Simulation summary

According to r2SCAN+U, the (100) surface of Cu2NiTi3O8 (P4332) (on: cation) has a cation-site CO adsorption energy of -0.91 eV.